Simulation summary

Crystal & Space group & System & Functional & Remark & Result \\
\hline
FrRbK$_2$Cl$_4$ & P2/m, No. 10 & - & PBEsol & - & G$_H$ 8.24 GPa; Hill-averaged Young's modulus 21.19 GPa; median energy of optical excitations 10.04 eV; VRH Poisson's ratio 0.287; longitudinal sound speed in the polycrystalline material 2.956 km s⁻¹ \\
NaV6O11 & Cmc21 & - & r²SCAN+U & - & electron mass parallel to the a-axis 7.1 m_e; electron effective mass along [001] 7.2 m_e; effective mass of electrons along the crystallographic b axis 37 m_e \\
NbRuS$_4$ & Pm, No. 6 & - & r²SCAN+rVV10 & - & enthalpy of formation -0.88 eV/atom \\
BaCaMgSbAs & Cmc2$_1$, No. 36 & - & r²SCAN and r²SCAN+rVV10 & signs depend on the cell's orientation & Pockels tensor component r$_{33}$ (electronic part) 0.86 pm/V; Pockels tensor component r$_{51}$ (electronic part) 0.88 pm/V; Pockels tensor component r$_{13}$ (electronic part) 0.84 pm/V; Pockels tensor component r$_{42}$ (electronic part) 0.04 pm/V; Pockels tensor component r$_{23}$ (electronic part) 0.04 pm/V \\
hexagonal WB$_2$(0001)/tetragonal BaAl$_2$Te$_4$(100) stack & - & - & r²SCAN+rVV10 & - & minimum distance across the interface d$_{min}$ 2.54 Å; interfacial dipole 0.18 eV \\
AlB2-type tantalum diboride & P6/mmm, No. 191 & - & revTPSS & - & C33 479 GPa; C44 236 GPa; C66 243 GPa \\
Ir2TaSi & Cmcm & - & r2SCAN & - & magnitude of C$_Q$(Ta) 181 MHz; highest-frequency Ta NQR line 38.0 MHz; principal component of the electric field gradient at the silicon site -0.64 ×10²¹ V/m² \\
FeCoB & Ima2, No. 46 & double counting: fixed, bands: r2scan, kelvin: 600 & r²SCAN+DMFT at 600 K with a fixed double counting, paramagnetic & - & DMFT-calculated electronic gap of the paramagnet 0.0 eV; maximum persistent local magnetic moment along one axis in the paramagnetic state (DMFT) 1.17 μB; largest single-axis instantaneous local moment from dynamical mean-field theory 2.04 μB \\
Ag$_5$CuS$_3$ & C2/m, No. 12 & - & HSE06 & - & calculated direct gap E$_g$^dir 0.72 eV; calculated E$_g$^SOC 0.59 eV; calculated smallest direct gap including spin–orbit coupling (SOC) 0.71 eV \\
AuIn & Fm$\bar{3}$m, No. 225 & (100)-oriented surface & r2SCAN & - & surface energy 0.43 J/m2 \\
Hf$_5$Ta$_3$N$_{12}$ & R$\bar{3}$, No. 148 & - & r2SCAN & - & crystallographic density D$_x$ 10.82 g/cm3; cohesive energy 7.24 eV/atom; N(E$_F$) 0.31 per eV per atom \\
rock-salt indium(III) phosphide & Fm$\bar{3}$m, No. 225 & - & r2SCAN & - & lattice parameter along the a axis 5.494 Å \\
Co$_2$ScSbO$_6$ & R3, No. 146 & - & r²SCAN+U & - & 15 component of the elastic stiffness tensor in Voigt notation -6.2 GPa \\
RbCeMgCl$_6$ & P$\bar{3}$1c, No. 163 & - & r²SCAN+U & - & distance between the nearest magnesium and chlorine atoms 2.52 Å; distance between the nearest cerium and chlorine atoms 2.77 Å; distance between the nearest rubidium and chlorine atoms 3.30 Å \\
LaOBr & P4/nmm & at 300 K & r2SCAN & - & lattice thermal conductivity (κ$_l$) along [100] 6.7 W m-1 K-1; lattice thermal conductivity along the b axis 6.7 W m-1 K-1; lattice part of the thermal conductivity along c 1.8 W m-1 K-1 \\
delafossite PtCoO$_2$(0001)/hexagonal K$_3$As(0001) stack & - & - & r²SCAN+rVV10 & - & minimum distance across the interface d$_{min}$ 2.54 Å; interfacial dipole 5.72 eV \\
NbPt$_2$Ge$_3$ & Pm, No. 6 & - & r²SCAN+SOC & - & DOS within ~0.2 eV of E$_F$ 0.396 states/eV per atom \\
Na$_2$PbUF$_8$ & Pmmm, No. 47 & - & r²SCAN+U & - & magnetic moment 0.00 μB per atom \\
Ru2FeSi & Fm-3m & (111) surface, ending in Si over Ru and, on the other side, ending in Ru over Fe & r2SCAN & - & average surface energy 3.00 J/m2; average of the principal surface stresses (mean of both faces, tension positive) 1.9 N/m \\
La$_8$Ir$_3$PTe$_4$ & R$\bar{3}$m, No. 166 & - & r²SCAN+rVV10 & - & enthalpy of formation -1.43 eV/atom \\
SrFeF$_5$ & P2$_1$/c, No. 14 & - & HSE06 & - & magnitude of the largest Fe magnetic moment within atomic spheres 4.06 μB; magnitude of the largest F magnetic moment within atomic spheres 0.12 μB \\
La$_5$Ir$_2$O$_{12}$ & C2/m, No. 12 & - & r2SCAN & - & formation energy relative to the convex hull 0.0 meV/atom; cohesive energy 6.39 eV/atom; crystallographic density D$_x$ 7.20 g/cm3; ΔH$_f$ (incl. SOC) -2.823 eV/atom; cohesive energy with SOC 6.30 eV/atom \\
Mg$_2$TeSe & P$\bar{4}$m2, No. 115 & - & r²SCAN+rVV10 & - & shear modulus of elasticity 15 GPa; Young's modulus E 40 GPa \\
LiSc2NbO6 & R3 & - & HSE06 & - & enthalpy of formation -3.22 eV/atom \\